- strontium cadmium cobalt fluoride SrCd2CoF8 in P2/m: r2SCAN+U energy above hull 50 meV/atom, density 5.53 g/cm³
- S3SbY in Pnma: r2SCAN net moment 0.0 μB per atom
- CaPt4Sn intermetallic in F-43m, 119Sn Mössbauer spectrum: r2SCAN isomer shift against CaSnO3 or SnO2 (Sn) 2.66 mm/s, quadrupole splitting (Sn) 0.00 mm/s
- NaCl-type SeTb: r2SCAN mean Bader charge (Tb) 1.60 e, mean Bader charge (Se) -1.60 e
- Ir2Mg2PtY3Zn in Amm2: r2SCAN resistivity times mean free path along worst axis 25.3 ×10⁻¹⁶ Ω m²
- AsRb2SbSn2 in P3m1: r2SCAN+rVV10 mean Bader basin volume (Rb) 30.5 Å³, mean Bader basin volume (Sn) 37.4 Å³, mean Bader basin volume (Sb) 41.6 Å³, mean Bader basin volume (As) 36.0 Å³
- Y3NiTe in C2/m: r2SCAN+rVV10 energy of formation -0.8 eV per atom
- Sr3Mg2Zn7 in C2/m, (100) surface, 9.3 Å film: PBEsol work function 3.1 eV
- Mg2TiAu3 intermetallic in P4/mmm, (101) facet, t_film = 6.0 Å: optB86b-vdW+SOC work function 4.0 eV
- SrPd2Sn2 intermetallic in P4/nmm: r2SCAN states at Fermi level with spin-orbit coupling 0.47 per eV per atom
- FeTaO4 in Pbcn: r2SCAN+U shifted to the HSE06 gap refractive index at long wavelengths 2.24, electronic permittivity 5.02, refractive index at 589 nm 2.33, birefringence at long wavelengths 0.082, birefringence at 589 nm 0.085, Abbe number 19
- GeN4SiZn2 in I-4, carbon substitutional on nitrogen (CN), chemical potentials set by the host's decomposition products: r2SCAN with HSE06 band edges formation energy with Fermi level at valence band top (charge +3) 1.85 eV, formation energy with Fermi level at valence band top (charge +2) 1.97 eV, formation energy with Fermi level at valence band top (charge +1) 2.38 eV, formation energy with Fermi level at valence band top (charge 0) 2.88 eV, formation energy with Fermi level at valence band top (charge -1) 4.70 eV
- Ni2RhZn3 intermetallic in Cmmm: r2SCAN colour CIELAB (L*) 81, colour CIELAB (a*) -1, colour CIELAB (b*) 6, colour CIELAB (C*) 6
- CF2Sc2 in P-3m1, evaluated at temperature T = 600 K: r2SCAN+rVV10 frequency below which heat is carried (50%) 128 cm-1, frequency below which heat is carried (90%) 321 cm-1
- pyrochlore Bi2O7Sn2, holes: HSE06+SOC Seebeck coefficient at 300 K (doping 1e+18 per cm³) 808 μV/K, Seebeck coefficient at 300 K (doping 1e+19 per cm³) 609 μV/K, Seebeck coefficient at 300 K (doping 1e+20 per cm³) 411 μV/K, Seebeck coefficient at 300 K (doping 1e+21 per cm³) 211 μV/K
- titanium molybdenum tantalum oxide TiMoTaO6 in P-31c: MACE-MPA-0 (machine-learned potential) volume 12 Å³ per atom
- Cu5O2(PO4)2 in P-1: r2SCAN+U with independent particles and r2SCAN+U's gap, at long wavelengths long-wave birefringence by independent particles 0.161, long-wave refractive index by independent particles 2.03
- ScNiPtSn intermetallic in F-43m: r2SCAN states at the Fermi level per eV per atom of its element (Sc 3d) 0.50, states at the Fermi level per eV per atom of its element (Ni 3d) 0.74, states at the Fermi level per eV per atom of its element (Pt 5d) 0.27, states at the Fermi level per eV per atom of its element (Sn 5s) 0.042, states at the Fermi level per eV per atom of its element (Sn 5p) 0.36
- titanium beryllium carbide Ti2Be2C3 in P63/mmc, (10-10) facet: r2SCAN work function 4.2 eV
- thallium cerium fluoride TlCeF6 in Fm-3m: r2SCAN energy above hull 157 meV/atom, cohesive energy 4.52 eV/atom, density 4.15 g/cm³, formation energy with spin-orbit coupling -3.088 eV/atom
- Mo5SiB2 in I4/mcm: r2SCAN resistivity times mean free path along worst axis 11.4 ×10⁻¹⁶ Ω m²
- magnesium mercury cadmium sulfide Mg2HgCdS4 in I-42m: r2SCAN highest polar longitudinal frequency 385 cm-1
- InV3O9 in C2/c, holes: r2SCAN+SOC (remark: The holes are so heavy that they may hop rather than move in bands, which the calculation assumes) Seebeck coefficient at 600 K (doping 1e+18 per cm³) 806 μV/K, Seebeck coefficient at 600 K (doping 1e+19 per cm³) 608 μV/K, Seebeck coefficient at 600 K (doping 1e+20 per cm³) 409 μV/K, Seebeck coefficient at 600 K (doping 1e+21 per cm³) 213 μV/K
- Ge2PtS2Te2 in C2/m, evaluated at temperature T = 600 K: r2SCAN+rVV10 median speed (heat carriers along the best direction) 1.6 km/s, median lifetime (heat carriers along the best direction) 15 ps
- Sb2SnTe4 in R-3m, at p = 1.5 GPa: HSEsol calculated band gap 0.3 eV
- ScAgS2 in R-3m: PET-OMAD-S (machine-learned potential) lowest optical phonon at the zone centre (negative if imaginary) 52.49 cm⁻¹
- Cu2AlS3 in Imm2: r2SCAN plasma energy (a) 3.1 eV, plasma energy (b) 2.1 eV, plasma energy (c) 2.3 eV
- Hf3Pd intermetallic in P4/mmm: PBEsol resistivity times mean free path, ρλ (mean over directions) 12.21 10⁻¹⁶ Ω m², resistivity times mean free path, ρλ (in the basal plane) 12.09 10⁻¹⁶ Ω m², resistivity times mean free path, ρλ (along c) 12.46 10⁻¹⁶ Ω m², Poisson's ratio (Hill average) 0.323, longitudinal speed of sound in a polycrystal 3.872 km/s, transverse speed of sound in a polycrystal 1.979 km/s
- rhombohedral AlF3(11-20) deposited on β-TeO3(11-20), fit 2: r2SCAN+rVV10 with HSE06 band edges valence offset (film less substrate) -1.88 eV, conduction offset (film less substrate) 5.72 eV
- magnesium titanium oxide Mg2TiO4 in C2: r2SCAN shifted to the HSE06 gap onset of direct absorption at 1 per μm 5.11 eV, calculated onset above band gap 0.03 eV, onset of direct absorption at 10 per μm 5.42 eV, direct absorption at 589 nm 0.00 per μm, efficiency of an ideal solar cell 0.5 μm thick by direct absorption 0.0 %
- Y3Li2Ag in P4/mmm: PBEsol lowest optical phonon at the zone centre (negative if imaginary) 68.36 cm⁻¹, resistivity from phonons at 300 K (in the basal plane) 29.38 μΩ cm, resistivity from phonons at 300 K (along c) 49.12 μΩ cm, electron-phonon coupling constant λ 0.342, electrons' mean free path at 300 K 4.639 nm
- O5SeU in P21/m: r2SCAN+rVV10 shifted to the HSE06 gap refractive index at 589 nm (at 39° from c) 1.94, refractive index at 589 nm (at 42° from a) 1.99, refractive index at 589 nm (along b) 2.00